Simulation summary

Task: estimate the r2SCAN+rVV10 result for SnHgAg2SeS3 (P1).
Answer: cell volume V (Z = 1) 197.8 Å³ and volume per atom 24.72 Å³

Task: estimate the MS2 result for Cd3BeTe4 (I-42m).
Answer: cell volume V (Z = 2) 494.9 Å³

Q: What does MACE-MPA-0 (a learned potential that was trained on PBE), at its own relaxed structure and not DFT's give for dipotassium sulfide (Fm-3m)?
A: The cell volume V is 418.9 Å³ and the number of atoms in the cell is 12.

Q: What does PBE give for TiWRu2 (P4/mmm)?
A: The cell volume V is 59.28 Å³ and the number of formula units Z is 1.

Task: estimate the PBEsol result for V4Co5 (I4/mmm).
Answer: cell volume V (Z = 2) 200.2 Å³ and volume per atom 11.12 Å³

Task: estimate the r2SCAN+rVV10 result for Cs2In2Sb2I (I4/mmm).
Answer: cell volume V (Z = 2) 570.9 Å³ and volume per atom 40.78 Å³

Task: estimate the PBEsol result for InBAsSb (R3m).
Answer: cell volume V (hexagonal axes) 248.6 Å³ and number of formula units Z 3

Q: What does HSE06+D3(BJ) give for C10H10AgN2S8 (P-1)?
A: The cell volume V is 803.0 Å³ and the number of atoms in the cell is 62.

Task: estimate the r2SCAN result for In3AgLa3Ge2 (P-62m).
Answer: cell volume V 230.5 Å³, number of atoms in the cell 9 and volume per atom 25.61 Å³

Q: What does PBE give for Li2O (Pn-3m)?
A: The cell volume V (Z = 2) is 74.08 Å³.

Task: estimate the HSEsol result for Ca4YScSe6 (C2/m).
Answer: cell volume V (24 atoms) 566.5 Å³

Q: What does HISS+SOC give for Co3NiRu2Ta2 (C2/m)?
A: The cell volume V (16 atoms) is 204.4 Å³ and the volume per atom is 12.77 Å³.

Q: What does r2SCAN+rVV10 give for ordered NaLiMg0.5Zn0.5Te2 (Cm)?
A: The cell volume V (20 atoms) is 533.5 Å³.

Q: What does HSE06 give for Sc4PAsBiSb (P2/m)?
A: The cell volume V (8 atoms) is 180.6 Å³.

Q: What does PET-MAD-S 1.6 (machine-learned potential) give for Cd3PbS4 (R3m)?
A: The cell volume V (hexagonal axes) is 660.0 Å³ and the number of atoms in the cell is 24.

Task: estimate the PBE result for theta-tantalum mononitride.
Answer: cell volume V (2 atoms) 21.86 Å³

Q: What does r2SCAN give for InC (Fm-3m)?
A: The cell volume V is 110.3 Å³ and the number of formula units Z is 4.

Q: What does vdW-DF3-opt2 give for NbOI2 (C2)?
A: The cell volume V is 431.7 Å³, the number of formula units Z is 4 and the volume per atom is 26.98 Å³.

Q: What does PBEsol give for ordered Mg0.2Cd0.4Zn0.4Se (Imm2)?
A: The cell volume V is 506.3 Å³ and the number of atoms in the cell is 20.

Task: estimate the r2SCAN result for Cu5YAs (P4/mmm).
Answer: cell volume V (Z = 1) 111.9 Å³

Task: estimate the PET-OMAD-S (machine-learned potential) result for SnInMg2Sr (I4mm).
Answer: cell volume V 272.5 Å³ and number of formula units Z 2

Task: estimate the vdW-DF2 result for magnesium zirconate (P4mm).
Answer: cell volume V (Z = 1) 76.89 Å³ and volume per atom 15.38 Å³

Q: What does r2SCAN give for Rb2K5Au5O2 (Immm)?
A: The cell volume V is 805.0 Å³, the number of formula units Z is 2 and the volume per atom is 28.75 Å³.

Task: estimate the SevenNet-0+D3(BJ) (machine-learned potential) result for TiP2O6F2 (P-3).
Answer: cell volume V (Z = 1) 145.2 Å³

Q: What does r2SCAN give for PbGa2HgCl4 (C2/m)?
A: The cell volume V (16 atoms) is 449.8 Å³.

Q: What does SCAN give for Al5AgTi (P4/mmm)?
A: The cell volume V is 116.8 Å³ and the number of atoms in the cell is 7.

Task: estimate the r2SCAN result for AgNa6Cl8 (Fm-3m).
Answer: cell volume V 1391 Å³, number of atoms in the cell 60 and volume per atom 23.19 Å³

Q: What does r2SCAN give for Mn9Cu2Ca4O24 (Cm)?
A: The cell volume V (78 atoms) is 861.9 Å³.

Task: estimate the MACE-MPA-0 (machine-learned potential) result for IrBa2O6 (Fm-3m).
Answer: cell volume V (36 atoms) 584.7 Å³

Task: estimate the MACE-MPA-0 (machine-learned potential) result for ZnHg2Cd2Te5 (R3m).
Answer: cell volume V (hexagonal axes) 1065 Å³ and number of formula units Z 3

Q: What does PET-OMAD-S (machine-learned potential) give for CuCaBN (P4/nmm)?
A: The cell volume V (Z = 2) is 95.84 Å³.

Task: estimate the r2SCAN result for GdMnNi2Cu2 (Imm2).
Answer: cell volume V 171.5 Å³ and number of atoms in the cell 12